DFT results

With phonons at Γ and the response to a field (r²SCAN+rVV10), we obtain for orthorhombic SrBiO2Cl (space group Cmcm, #63) an ε_static as supplied to AMSET of 12.7 and an effective polar-optical-phonon (POP) energy of 37 meV. With HSE06, we obtain for rhodium-site silver (site 2 of 3) in orthorhombic Sr2Rh4NiSb3 (space group C222, #21) (1 in 12) a substitution energy E_sub of 1.4 eV. With HSE06, we obtain for a complex of germanium-site tin and hydrogen in an interstitial position in zinc-blende Si0.5Ge0.5 (space group F-43m, #216) (an ordered alloy) a magnetic moment (q = -1) of 0 μ_B. With r2SCAN, we obtain for cubic Au4SnSb (space group F-43m, #216) an ε_2^inter(3 eV) of 19 and an ε_2^inter(5 eV) of 6.6.